r2SCAN+U predicts that Ba₃Gd₂WO₉ in P3̄m1, #164 has a conventional cell volume (15 atoms) of 239.7 Å³. DFT-PBEsol predicts that CaPbHgO2Cl2 in Cm has a volume of the conventional unit cell of 284.7 Å³ and a number of formula units Z of 2. DFT-PBEsol predicts that Li₄La₃SbO₈ in I4mm, #107 has a cell volume V (32 atoms) of 444.9 Å³. DFT-PBE predicts that Ca₃Ag₃As₂P in P6̄2m, #189 has a cell volume of 191.5 Å³ and a number of formula units Z of 1. DFT (r2SCAN) gives LaAgInGa₂ in C2, #5 a volume of the unit cell (10 atoms) of 222.3 Å³. r2SCAN+U predicts that MnTi₂GeO₆ in R3, #146 has a conventional cell volume (hexagonal axes) of 351.3 Å³, a number of formula units Z of 3 and a volume per atom of 11.71 Å³. DFT (r2SCAN) gives Ni4TiS4 in I-42m a unit cell volume (Z = 2) of 279.2 Å³. PET-OMAD-S (machine-learned potential) predicts that Pd2In in Pnma has a conventional cell volume of 194.1 Å³ and a number of formula units Z of 4. DFT-PBEsol predicts that AgBi₂PSe₂ in I4̄m2, #119 has a unit cell volume of 375.2 Å³, a number of formula units Z of 2 and a volume per atom of 31.26 Å³. r2SCAN+rVV10 gives Rb₃NbSeSTe₂ in Cm, #8 a conventional cell volume of 611.1 Å³ and a number of formula units Z of 2. DFT-PBEsol gives SrMg₂Cd₂ in I4/mmm, #139 a unit cell volume (Z = 2) of 266.2 Å³. DFT-PBE predicts that HgIn in P4/mmm, #123 has a unit cell volume (Z = 1) of 53.56 Å³. TM gives Ti5Fe in P4/mmm a unit cell volume (Z = 1) of 93.71 Å³. EAM (force field) gives Ag₉Cu in P4/m, #83 a unit cell volume of 165.9 Å³ and a number of atoms in the cell of 10. PET-OMat-S+D3(BJ) (machine-learned potential) gives K₄AgAuBi₂ in C2/m, #12 a cell volume (Z = 2) of 544.3 Å³. DFT (r2SCAN) gives Ba6Ag3O in Cmc21 a unit cell volume of 1680 Å³, a number of atoms in the cell of 40 and a volume per atom of 42.00 Å³. DFT (r2SCAN) gives Li2MgSiSe4 in I-4 a unit cell volume (16 atoms) of 380.5 Å³ and a volume per atom of 23.78 Å³. DFT (r2SCAN) gives TaFe₃ in Cmcm, #63 a unit cell volume (Z = 4) of 206.9 Å³. N12 predicts that CuHg2GaSe4 in I-42m has a cell volume V (Z = 2) of 406.0 Å³. DFT (r2SCAN) predicts that In₃Zr₈N₉ in R3̄m, #166 has a unit cell volume (hexagonal axes) of 863.4 Å³, a number of atoms in the cell of 60 and a volume per atom of 14.39 Å³. RPBE predicts that α-B₆O has a volume of the conventional unit cell (hexagonal axes) of 315.8 Å³ and a number of formula units Z of 6. DFT-PBEsol predicts that W₃Ir₂Ni in P4/mmm, #123 has a cell volume (Z = 1) of 84.98 Å³. r2SCAN+rVV10 gives Li2CdSnTe4 in Pmn21 a unit cell volume of 520.2 Å³ and a number of atoms in the cell of 16. DFT (r2SCAN) predicts that ZrHf₂C₃ in P3̄m1, #164 has a volume of the conventional unit cell of 75.91 Å³, a number of atoms in the cell of 6 and a volume per atom of 12.65 Å³. DFT (r2SCAN) gives Ti₄NiAg in P4/mmm, #123 a cell volume (Z = 1) of 94.73 Å³ and a volume per atom of 15.79 Å³. optB88-vdW predicts that KAuSeS in Pmc2₁, #26 has a unit cell volume of 208.0 Å³ and a number of formula units Z of 2. DFT-PBEsol gives Ir₅RhCo₄ in Amm2, #38 a unit cell volume of 250.2 Å³ and a number of atoms in the cell of 20. hybrid DFT (HSE06) predicts that NaNb₃O₈ in C2/c, #15 has a volume of the unit cell of 586.0 Å³, a number of atoms in the cell of 48 and a volume per atom of 12.21 Å³. hybrid DFT (HSE06) predicts that HfNiP in P-6m2 has a cell volume V (Z = 1) of 42.92 Å³. EAM (force field) predicts that CoAu6 in R-3m has a unit cell volume (hexagonal axes, 21 atoms) of 340.1 Å³. DFT-PBEsol gives Ti₈MoWIr₆ in I4/mmm, #139 a cell volume of 472.8 Å³, a number of atoms in the cell of 32 and a volume per atom of 14.78 Å³. DFT (r2SCAN) gives La3SnN in Pm-3m a unit-cell volume (Z = 1) of 133.5 Å³ and a volume per atom of 26.70 Å³.